First-principles data

Task: estimate the DFT-r2SCAN result for Ca3Ni2As3 (#63).
Answer: plasma energy ħω_p 3.34 eV, √⟨v_F²⟩ 4.26 ×10⁵ m/s, ρ·λ 19.7 ×10⁻¹⁶ Ω m², lowest free-carrier plasma energy 2.20 eV, maximum plasma frequency 4.45 eV and best-axis ρλ 11.5 ×10⁻¹⁶ Ω m²

Q: What does DFT-r2SCAN give for MgPt2Zn (#123)?
A: The plasma energy ħω_p is 6.44 eV, the √⟨v_F²⟩ is 10.4 ×10⁵ m/s, the ρ·λ is 13.0 ×10⁻¹⁶ Ω m², the lowest free-carrier plasma energy is 5.89 eV, the maximum plasma frequency is 7.42 eV and the best-axis ρλ is 9.96 ×10⁻¹⁶ Ω m².

Task: estimate the DFT-r2SCAN result for YScPd2 (#123).
Answer: plasma energy ħω_p 6.02 eV, √⟨v_F²⟩ 6.77 ×10⁵ m/s, ρ·λ 9.45 ×10⁻¹⁶ Ω m², lowest free-carrier plasma energy 5.99 eV, maximum plasma frequency 6.09 eV and best-axis ρλ 9.36 ×10⁻¹⁶ Ω m²

Task: estimate the DFT-r2SCAN result for Ca2Ag2Si (#15).
Answer: plasma energy ħω_p 2.03 eV, √⟨v_F²⟩ 3.73 ×10⁵ m/s, ρ·λ 47.9 ×10⁻¹⁶ Ω m², lowest free-carrier plasma energy 1.67 eV, maximum plasma frequency 2.42 eV and best-axis ρλ 38.8 ×10⁻¹⁶ Ω m²